Calculated properties

| Crystal | Space group | Method | Volume of the conventional unit cell [Å³] | Number of formula units Z |
|---|---|---|---|---|
| orthorhombic lithium amide | Pnma | r2SCAN+D3 | 130.9 | 4 |